Crystal, Space group, System, Theory, Remark, Surface energy σ [J/m2]
CaCdSe2, "P-4m2, tetragonal", (111) face, r2SCAN+rVV10, -, 0.56
Ag3HfPd2, "P4/mmm, tetragonal", (111) face, DFT-PBEsol, perhaps lowered by a distortion, 1.51
CdO3Po, "R-3, rhombohedral", (2-1-13) face, DFT-r2SCAN, -, 0.60
O8SnZr3, "P2, monoclinic", (11-1) face, DFT-r2SCAN, -, 1.39
AgO4S, "I-4, tetragonal", "(100) face, 8.8 Å film", MS-PBEl, doubtful: it includes the strain energy of another functional's geometry, 0.09
Ge4Ni15V, "P4/mmm, tetragonal", "(111) face, no spin", DFT-r2SCAN, -, 2.30
Fe4Ni5, "I4/mmm, tetragonal", (109) face, DFT-r2SCAN, -, 2.32
L12 FeNi3, Pm-3m, (100) surface, DFT-r2SCAN, -, 2.61
AuGa, "Pnma, orthorhombic", "(011) face, Ga-terminated, with Au beneath", DFT-r2SCAN, -, 0.76
Hf3N4, "Pnma, orthorhombic", (001) face, DFT-r2SCAN, -, 1.45
Al2Mg3Ni3, "R-3m, rhombohedral", "(01-11) face, no spin", DFT-r2SCAN, -, 1.53
Cs2Ge2Se5, "C2/c, monoclinic", "(100) face, Se-terminated, with Se and Cs beneath", r2SCAN+rVV10, -, 0.18
Hf3N2O3, "Cmcm, orthorhombic", (023) face, DFT-r2SCAN, -, 1.29
AgInS5Zn3, "C222_1, orthorhombic", (510) face, r2SCAN+rVV10, -, 0.61
Cd21PtSe22, "P-1, triclinic", (110) face, DFT-r2SCAN, perhaps lowered by a distortion, 0.43
NaCl-type SeSn, -, (110) face, r2SCAN+rVV10, -, 0.36
NdCo9Ga4, I4/mcm, (100) surface, DFT-r2SCAN, -, 1.77
ScSnSr, "P4/nmm, tetragonal", "(100) face, 11.9 Å film", DFT-r2SCAN, -, 0.91
IrNi2Zn3Zr3, "P-62m, hexagonal", "(10-10) face, 18.3 Å film", DFT-r2SCAN, -, 2.12
BaIrP, P213, "(100) surface, ending in P over Ba", DFT-r2SCAN, -, 1.06
Ag10CaZn2, "Fmmm, orthorhombic", (001) face, DFT-r2SCAN, -, 1.00
Cd3Se2Te, "Cc, monoclinic", "(010) face, 11.4 Å film", DFT-PBEsol, -, 0.27
Ta5W, P4/mmm, "(110) surface, 9.2 Å film", WC, doubtful: it includes the strain energy of another functional's geometry, 2.87
Al3TcZr2, "P6_3/mmc, hexagonal", (10-10) face, DFT-r2SCAN, -, 1.76
Pt2Ti, "Immm, orthorhombic", (110) face, DFT-r2SCAN, -, 1.74
CdCu2S2SiTe2, "C2, monoclinic", "(001) face, terminated by half a layer of Cd, with Te beneath", DFT-r2SCAN, -, 0.38
Al3Co2Ni, "P3m1, trigonal", "(11-20) face, 4.0 Å film", EAM (force field), -, 2.61
Al2InNi3, "P4/mmm, tetragonal", "(110) face, 4.1 Å film", PET-OMat-S (machine-learned potential), -, 1.31
AsP4Y, "P2_1/m, monoclinic", "(010) face, terminated by half a layer of YAs, with P beneath", DFT-r2SCAN, -, 0.92
ThCr2Si2-type SrPd2Sb2, I4/mmm, (116) surface, DFT-r2SCAN, -, 0.63
CaBi2O4, Fdd2, "(110) surface, 8.2 Å film", HSE12s, doubtful: it includes the strain energy of another functional's geometry, 0.06
KTe3V3, "P-1, triclinic", (001) face, r2SCAN+rVV10, -, 0.27